* Y2Zn2Ge3 [Cmcm]: r2SCAN cell volume 558.0 Å³, number of atoms in the cell 28
* zinc-blende GaN [F-43m]: rVV10 cell volume 95.76 Å³, number of formula units Z 4
* ZnAl2GeN4 [I-42m]: PET-MAD-S 1.6 (machine-learned potential) cell volume 173.8 Å³, number of atoms in the cell 16
* ZrZnAl [Imma]: r2SCAN cell volume 204.4 Å³, number of formula units Z 4
* CdZnSe2 [R3m]: r2SCAN+rVV10 cell volume (hexagonal axes) 303.7 Å³, number of formula units Z 3
* V3ReS6Se2 [P3m1]: PBE+D3(BJ) cell volume 203.3 Å³, number of formula units Z 1
* Ag4CuNiSn2 [Pmm2]: MACE-MPA-0 (machine-learned potential) cell volume (8 atoms) 139.7 Å³, volume per atom 17.46 Å³
* La2Ir [Pnnm]: HSE06 (remark: doubtful) cell volume 203.4 Å³, number of atoms in the cell 6
* ScSi [Pnma]: r2SCAN cell volume (8 atoms) 144.5 Å³, volume per atom 18.06 Å³
* Zr5CrN6 [C2/m]: SevenNet-0 (machine-learned potential) (remark: not the ground state) cell volume 286.0 Å³, number of formula units Z 2
* BeMg2Te2Se [Cm]: PET-OMAD-S (machine-learned potential) cell volume 649.2 Å³, number of atoms in the cell 24
* TaSi3C2Ge2 [P-4m2]: PET-MAD-S 1.6 (machine-learned potential) cell volume (8 atoms) 115.6 Å³
* CaFeN4 [P-1]: r2SCAN cell volume 137.4 Å³, number of formula units Z 2
* TaW5N6 [C2/m]: MACE-MPA-0 (machine-learned potential) cell volume (24 atoms) 243.1 Å³, volume per atom 10.13 Å³
* YHfPt4Si2 [Amm2]: r2SCAN cell volume 264.8 Å³, number of formula units Z 2
* Ge7S6Te [R-3m]: PET-MAD-S 1.6 (machine-learned potential) cell volume (hexagonal axes) 876.0 Å³, number of atoms in the cell 42
* Li9Si4 [P6_3/mmc]: PET-OMat-S (machine-learned potential) cell volume (26 atoms) 386.9 Å³, volume per atom 14.88 Å³
* InGaAsBi [Pmm2]: RPBE cell volume (4 atoms) 132.6 Å³
* TlBaMnCl5 [C2/c]: r2SCAN+U+rVV10 cell volume (32 atoms) 1074 Å³, volume per atom 33.56 Å³
* ZrWC [P3m1]: SevenNet-l3i5 (machine-learned potential) cell volume (Z = 1) 43.77 Å³
* MgZnS2 [R-3m]: HSE06 cell volume (hexagonal axes, 12 atoms) 277.1 Å³
* MgTaZn [P4/nmm]: MACE-MPA-0 (machine-learned potential) cell volume (6 atoms) 106.1 Å³
* CuCd2InS4 [I-42m]: r2SCANh cell volume 370.6 Å³, number of formula units Z 2
* WPO5 [Pnma]: PBEsol cell volume 397.0 Å³, number of formula units Z 4
* RuRhZnSn [F-43m]: PBEsol cell volume 235.0 Å³, number of atoms in the cell 16
* Li3Te2 [P6/mmm]: r2SCAN cell volume (Z = 2) 231.5 Å³
* rocksalt zirconium nitride: rev-vdW-DF2 cell volume 96.00 Å³, number of formula units Z 4
* AlGaGeO5 [Cmc2_1]: MACE-MPA-0+D3(BJ) (machine-learned potential) cell volume 334.2 Å³, number of atoms in the cell 32
* Li3AuCl4 [R3m]: PBEsol cell volume (hexagonal axes) 506.8 Å³, number of atoms in the cell 24
* CuN4S4Cl2 [Pnma]: r2SCAN+rVV10 cell volume 796.0 Å³, number of formula units Z 4, volume per atom 18.09 Å³
* CrXeF6 [P2_1/c]: r2SCAN+U+rVV10 cell volume (32 atoms) 521.6 Å³
* FeBNP [P-6m2]: rev-vdW-DF2 (remark: not the ground state) cell volume 46.94 Å³, number of atoms in the cell 4, volume per atom 11.74 Å³